DFT results

Calculations on monoclinic Li2MoOF5 (Cm, no. 8) with r²SCAN+U yield an E_form of -2.86 eV atom⁻¹.
With r²SCAN+rVV10, we obtain for orthorhombic ReO2Cl3 (Pnnm, no. 58) a lattice vibrational free energy at 50 K of 53 meV per atom, a lattice vibrational free energy at 100 K of 48 meV per atom, a lattice vibrational free energy at 200 K of 31 meV per atom, a lattice vibrational free energy at 298 K of 4 meV per atom, a lattice vibrational free energy at 600 K of -116 meV per atom and a lattice vibrational free energy at 1000 K of -331 meV per atom.